Simulation summary

Calculations on RuIr2Zn6Pd3 [Cmmm] with optPBE-vdW yield a cell volume of 343.9 Å³ and a number of atoms in the cell of 24.

With PBEsol, we obtain for Pt2Pd3Cu [P4/mmm] a cell volume of 85.01 Å³ and a number of atoms in the cell of 6.

With r2SCAN, we obtain for Mg2In7 [P-31m] a cell volume of 224.6 Å³, a number of atoms in the cell of 9 and a volume per atom of 24.96 Å³.

With vdW-DF2, we obtain for Cs2MgGe3Se8 [P212121] a cell volume (Z = 4) of 1942 Å³.

With PBE, we obtain for Ag6MgO4 [P63mc] a cell volume of 320.0 Å³, a number of atoms in the cell of 22 and a volume per atom of 14.55 Å³.

Calculations on CrF2 [P21/c] with vdW-DF3-opt2 yield a cell volume (Z = 2) of 78.66 Å³.

With r2SCAN+D3(BJ), we obtain for LaYGaIn [F-43m] a cell volume (Z = 4) of 421.4 Å³ and a volume per atom of 26.34 Å³.

With HSE06+D3, we obtain for Li2PdCl6 [P-1] a cell volume (Z = 4) of 743.4 Å³ and a volume per atom of 20.65 Å³.

Calculations on TmAgGeTe3 [P3m1] with r2SCAN+rVV10 yield a cell volume of 166.7 Å³ and a number of atoms in the cell of 6.

With HSE06, we obtain for CaLaCrMoO6 [Pc] a cell volume of 236.6 Å³, a number of formula units Z of 2 and a volume per atom of 11.83 Å³.

Calculations on MgZnHg2SeTe3 [Amm2] with r2SCAN yield a cell volume of 1005 Å³ and a number of formula units Z of 4.

Calculations on ZnFeCr3AlSe8 [R3m] with r2SCAN (remark: not the ground state) yield a cell volume (hexagonal axes, 42 atoms) of 879.7 Å³.

Calculations on ZrV4W [F-43m] with HSE06 yield a cell volume of 359.0 Å³ and a number of formula units Z of 4.

Calculations on MnAs [Fm-3m] with PBEsol yield a cell volume of 129.8 Å³ and a number of formula units Z of 4.

With r2SCAN, we obtain for La3VO6 [Cmc21] a cell volume of 639.6 Å³, a number of formula units Z of 4 and a volume per atom of 15.99 Å³.

Calculations on Ti3Pt2Ga4 [C2/m] with r2SCAN yield a cell volume (18 atoms) of 279.9 Å³.

With r2SCAN, we obtain for AlTaO4 [P2/c] a cell volume (Z = 2) of 120.5 Å³.

Calculations on NaHoO2 [R-3m] with r2SCAN yield a cell volume (hexagonal axes) of 164.3 Å³ and a number of formula units Z of 3.

With r2SCAN, we obtain for La2ZrIr3Ge4 [P-4m2] a cell volume (10 atoms) of 198.5 Å³.

Calculations on LuH3 [P-3c1] with HSE06 yield a cell volume of 209.3 Å³ and a number of atoms in the cell of 24.

Calculations on MgSiCl6 [R-3] with PET-MAD-S 1.6 (machine-learned potential) yield a cell volume (hexagonal axes, Z = 3) of 505.6 Å³ and a volume per atom of 21.07 Å³.

With PBEsol, we obtain for KCa4Sb3 [P4/mmm] a cell volume of 306.3 Å³, a number of atoms in the cell of 8 and a volume per atom of 38.29 Å³.

Calculations on Ti3Ir2CuGa2Al [Amm2] with PBEsol yield a cell volume of 261.3 Å³, a number of atoms in the cell of 18 and a volume per atom of 14.52 Å³.

With r2SCAN, we obtain for FePt4ZnGa2 [P4/mmm] a cell volume (8 atoms) of 115.6 Å³.